{"compound": "magnesium zinc selenide MgZnSe2", "space_group": "#160", "method": "GGA-PBEsol", "cell volume V (hexagonal axes) [Å³]": 290.8, "number of formula units Z": 3}
{"compound": "cesium silver copper oxide Cs2AgCuO4", "space_group": "#38", "method": "SevenNet-0 (machine-learned potential)", "volume of the unit cell (Z = 2) [Å³]": 387.9}
{"compound": "aluminum germanide Al3Ge2", "space_group": "#127", "method": "GGA-PBE", "cell volume [Å³]": 181.6, "number of formula units Z": 2}
{"compound": "barium nickel oxide BaNiO3", "space_group": "#186", "method": "PET-OMat-S (machine-learned potential)", "remark": "doubtful", "volume of the conventional unit cell [Å³]": 136.2, "number of formula units Z": 2}
{"compound": "CsLuZnSe3", "space_group": "Cmcm", "method": "r²SCAN+rVV10", "volume of the conventional unit cell [Å³]": 689.3, "number of atoms in the cell": 24}
{"compound": "hafnium niobium selenide Hf2NbSe6", "space_group": "#148", "method": "r²SCAN+D3(BJ)", "cell volume (hexagonal axes, Z = 3) [Å³]": 646.0, "volume per atom [Å³]": 23.93}
{"compound": "HgZn4S2Te3", "space_group": "R3m", "method": "GGA-PBEsol", "cell volume (hexagonal axes) [Å³]": 764.2, "number of atoms in the cell": 30}
{"compound": "YSc6AlN8", "space_group": "Pmm2", "method": "GGA-PBE", "unit cell volume (16 atoms) [Å³]": 185.8}